Calculated properties

- hexagonal Sr$_5$InAl$_5$ (space group P$\bar{6}$m2, No. 187): DFT (r2SCAN) absorption cross section per particle volume (C$_{abs}$/V) for a small sphere immersed in water, 400 to 700 nm 20 μm²/μm³, absorption cross section per particle volume (C$_{abs}$/V) for a small sphere immersed in water, 700 to 1350 nm 6.8 μm²/μm³
- Hf4C2As (space group Cmcm): DFT (r2SCAN) absorption cross section per particle volume (C$_{abs}$/V) for a small sphere immersed in water, 400 to 700 nm 15 μm²/μm³, absorption cross section per particle volume (C$_{abs}$/V) for a small sphere immersed in water, 700 to 1350 nm 5.5 μm²/μm³
- Ca3Pd7B2 (space group R-3m): DFT (r2SCAN) absorption cross section per particle volume (C$_{abs}$/V) for a small sphere immersed in water, 400 to 700 nm 22 μm²/μm³, absorption cross section per particle volume (C$_{abs}$/V) for a small sphere immersed in water, 700 to 1350 nm 5.0 μm²/μm³
- Ba2PdPt (space group P21/m): DFT (r2SCAN) absorption cross section per particle volume (C$_{abs}$/V) for a small sphere immersed in water, 400 to 700 nm 16 μm²/μm³, absorption cross section per particle volume (C$_{abs}$/V) for a small sphere immersed in water, 700 to 1350 nm 6.5 μm²/μm³
- Ta4MnNi (space group I422): DFT (r2SCAN) absorption cross section per particle volume (C$_{abs}$/V) for a small sphere immersed in water, 400 to 700 nm 12 μm²/μm³, absorption cross section per particle volume (C$_{abs}$/V) for a small sphere immersed in water, 700 to 1350 nm 3.8 μm²/μm³
- hexagonal TaNiZn (space group P$\bar{6}$2m, No. 189): DFT (r2SCAN) absorption cross section per particle volume (C$_{abs}$/V) for a small sphere immersed in water, 400 to 700 nm 10 μm²/μm³, absorption cross section per particle volume (C$_{abs}$/V) for a small sphere immersed in water, 700 to 1350 nm 4.2 μm²/μm³
- Ba2Cu3GaSn4 (space group P-4m2): DFT (r2SCAN) absorption cross section per particle volume (C$_{abs}$/V) for a small sphere immersed in water, 400 to 700 nm 16 μm²/μm³, absorption cross section per particle volume (C$_{abs}$/V) for a small sphere immersed in water, 700 to 1350 nm 7.7 μm²/μm³
- tetragonal HfZrZn$_2$ (space group P4/mmm, No. 123): DFT (r2SCAN) absorption cross section per particle volume (C$_{abs}$/V) for a small sphere immersed in water, 400 to 700 nm 13 μm²/μm³, absorption cross section per particle volume (C$_{abs}$/V) for a small sphere immersed in water, 700 to 1350 nm 4.3 μm²/μm³
- Ru9Zn7Sb8 (space group Fm-3m): DFT (r2SCAN) absorption cross section per particle volume (C$_{abs}$/V) for a small sphere immersed in water, 400 to 700 nm 11 μm²/μm³, absorption cross section per particle volume (C$_{abs}$/V) for a small sphere immersed in water, 700 to 1350 nm 6.4 μm²/μm³
- tetragonal SrCuAuGe$_2$ (space group I$\bar{4}$m2, No. 119): DFT (r2SCAN) absorption cross section per particle volume (C$_{abs}$/V) for a small sphere immersed in water, 400 to 700 nm 16 μm²/μm³, absorption cross section per particle volume (C$_{abs}$/V) for a small sphere immersed in water, 700 to 1350 nm 11 μm²/μm³
- monoclinic BaNbS$_4$ (space group C2/c, No. 15): r²SCAN+rVV10 absorption cross section per particle volume (C$_{abs}$/V) for a small sphere immersed in water, 400 to 700 nm 7.6 μm²/μm³, absorption cross section per particle volume (C$_{abs}$/V) for a small sphere immersed in water, 700 to 1350 nm 2.7 μm²/μm³
- rhombohedral Au$_6$In (space group R$\bar{3}$, No. 148): DFT (r2SCAN) absorption cross section per particle volume (C$_{abs}$/V) for a small sphere immersed in water, 400 to 700 nm 28 μm²/μm³, absorption cross section per particle volume (C$_{abs}$/V) for a small sphere immersed in water, 700 to 1350 nm 1.5 μm²/μm³
- monoclinic BaNiP (space group P2$_1$/c, No. 14): DFT (r2SCAN) absorption cross section per particle volume (C$_{abs}$/V) for a small sphere immersed in water, 400 to 700 nm 20 μm²/μm³, absorption cross section per particle volume (C$_{abs}$/V) for a small sphere immersed in water, 700 to 1350 nm 4.3 μm²/μm³
- orthorhombic Rh$_2$Be$_7$ (space group Cmcm, No. 63): DFT (r2SCAN) absorption cross section per particle volume (C$_{abs}$/V) for a small sphere immersed in water, 400 to 700 nm 18 μm²/μm³, absorption cross section per particle volume (C$_{abs}$/V) for a small sphere immersed in water, 700 to 1350 nm 4.8 μm²/μm³
- rhombohedral Sc$_4$Ir$_2$Zn (space group R$\bar{3}$m, No. 166): DFT (r2SCAN) absorption cross section per particle volume (C$_{abs}$/V) for a small sphere immersed in water, 400 to 700 nm 16 μm²/μm³, absorption cross section per particle volume (C$_{abs}$/V) for a small sphere immersed in water, 700 to 1350 nm 7.2 μm²/μm³
- tetragonal Ni$_5$Zn$_4$Ga (space group P4/mmm, No. 123): DFT (r2SCAN) absorption cross section per particle volume (C$_{abs}$/V) for a small sphere immersed in water, 400 to 700 nm 26 μm²/μm³, absorption cross section per particle volume (C$_{abs}$/V) for a small sphere immersed in water, 700 to 1350 nm 5.7 μm²/μm³
- tetragonal CaCu$_{12}$ (space group I4/mmm, No. 139): DFT (r2SCAN) absorption cross section per particle volume (C$_{abs}$/V) for a small sphere immersed in water, 400 to 700 nm 23 μm²/μm³, absorption cross section per particle volume (C$_{abs}$/V) for a small sphere immersed in water, 700 to 1350 nm 2.6 μm²/μm³
- CoRhSe4 (space group P2/m): r²SCAN+rVV10 absorption cross section per particle volume (C$_{abs}$/V) for a small sphere immersed in water, 400 to 700 nm 16 μm²/μm³, absorption cross section per particle volume (C$_{abs}$/V) for a small sphere immersed in water, 700 to 1350 nm 7.1 μm²/μm³
- orthorhombic K$_2$AgCl$_3$F (space group Immm, No. 71): r²SCAN+rVV10 absorption cross section per particle volume (C$_{abs}$/V) for a small sphere immersed in water, 400 to 700 nm 7.7 μm²/μm³, absorption cross section per particle volume (C$_{abs}$/V) for a small sphere immersed in water, 700 to 1350 nm 28 μm²/μm³
- CaIn2 (space group Imma): DFT (r2SCAN) absorption cross section per particle volume (C$_{abs}$/V) for a small sphere immersed in water, 400 to 700 nm 12 μm²/μm³, absorption cross section per particle volume (C$_{abs}$/V) for a small sphere immersed in water, 700 to 1350 nm 4.5 μm²/μm³
- tetragonal LaScMgSn$_2$ (space group I$\bar{4}$m2, No. 119): DFT (r2SCAN) absorption cross section per particle volume (C$_{abs}$/V) for a small sphere immersed in water, 400 to 700 nm 16 μm²/μm³, absorption cross section per particle volume (C$_{abs}$/V) for a small sphere immersed in water, 700 to 1350 nm 5.2 μm²/μm³
- Ni3Si (space group I4/mmm): DFT (r2SCAN) absorption cross section per particle volume (C$_{abs}$/V) for a small sphere immersed in water, 400 to 700 nm 18 μm²/μm³, absorption cross section per particle volume (C$_{abs}$/V) for a small sphere immersed in water, 700 to 1350 nm 3.6 μm²/μm³
- UAl3C3 (space group P63/mmc): DFT (r2SCAN) absorption cross section per particle volume (C$_{abs}$/V) for a small sphere immersed in water, 400 to 700 nm 11 μm²/μm³, absorption cross section per particle volume (C$_{abs}$/V) for a small sphere immersed in water, 700 to 1350 nm 4.8 μm²/μm³
- Nb4ZnC2As (space group P-6m2): DFT (r2SCAN) absorption cross section per particle volume (C$_{abs}$/V) for a small sphere immersed in water, 400 to 700 nm 12 μm²/μm³, absorption cross section per particle volume (C$_{abs}$/V) for a small sphere immersed in water, 700 to 1350 nm 4.5 μm²/μm³
- monoclinic Sr$_2$PtAg (space group P2$_1$/m, No. 11): DFT (r2SCAN) absorption cross section per particle volume (C$_{abs}$/V) for a small sphere immersed in water, 400 to 700 nm 24 μm²/μm³, absorption cross section per particle volume (C$_{abs}$/V) for a small sphere immersed in water, 700 to 1350 nm 9.6 μm²/μm³
- rhombohedral Fe$_3$InSnS$_2$ (space group R$\bar{3}$m, No. 166): DFT (r2SCAN) absorption cross section per particle volume (C$_{abs}$/V) for a small sphere immersed in water, 400 to 700 nm 16 μm²/μm³, absorption cross section per particle volume (C$_{abs}$/V) for a small sphere immersed in water, 700 to 1350 nm 6.3 μm²/μm³
- Pb8Te (space group I4/mmm): DFT (r2SCAN) absorption cross section per particle volume (C$_{abs}$/V) for a small sphere immersed in water, 400 to 700 nm 10 μm²/μm³, absorption cross section per particle volume (C$_{abs}$/V) for a small sphere immersed in water, 700 to 1350 nm 2.9 μm²/μm³
- tetragonal LaZrIr$_2$Zn (space group I$\bar{4}$m2, No. 119): DFT (r2SCAN) absorption cross section per particle volume (C$_{abs}$/V) for a small sphere immersed in water, 400 to 700 nm 12 μm²/μm³, absorption cross section per particle volume (C$_{abs}$/V) for a small sphere immersed in water, 700 to 1350 nm 5.6 μm²/μm³
- SrAu11Ge (space group C2/m): DFT (r2SCAN) absorption cross section per particle volume (C$_{abs}$/V) for a small sphere immersed in water, 400 to 700 nm 24 μm²/μm³, absorption cross section per particle volume (C$_{abs}$/V) for a small sphere immersed in water, 700 to 1350 nm 3.6 μm²/μm³
- tetragonal La$_2$Au$_4$Ga$_3$Ge (space group P$\bar{4}$m2, No. 115): DFT (r2SCAN) absorption cross section per particle volume (C$_{abs}$/V) for a small sphere immersed in water, 400 to 700 nm 20 μm²/μm³, absorption cross section per particle volume (C$_{abs}$/V) for a small sphere immersed in water, 700 to 1350 nm 6.2 μm²/μm³
- tetragonal BaAg$_2$Sn$_2$ (space group P4/nmm, No. 129): DFT (r2SCAN) absorption cross section per particle volume (C$_{abs}$/V) for a small sphere immersed in water, 400 to 700 nm 25 μm²/μm³, absorption cross section per particle volume (C$_{abs}$/V) for a small sphere immersed in water, 700 to 1350 nm 7.0 μm²/μm³
- cubic Rh$_5$IrS$_8$ (space group F$\bar{4}$3m, No. 216): DFT (r2SCAN) absorption cross section per particle volume (C$_{abs}$/V) for a small sphere immersed in water, 400 to 700 nm 16 μm²/μm³, absorption cross section per particle volume (C$_{abs}$/V) for a small sphere immersed in water, 700 to 1350 nm 9.6 μm²/μm³